With r2SCAN, we obtain for monoclinic Sn5Au3Sb in P2/m, #10 an Au 5d contribution to N(EF) in states per eV per Au atom of 0.054, a Sn 5s contribution to N(EF) in states per eV per Sn atom of 0.047, a Sn 5p contribution to N(EF) in states per eV per Sn atom of 0.37, a Sb 5s contribution to N(EF) in states per eV per Sb atom of 0.040 and a Sb 5p contribution to N(EF) in states per eV per Sb atom of 0.34.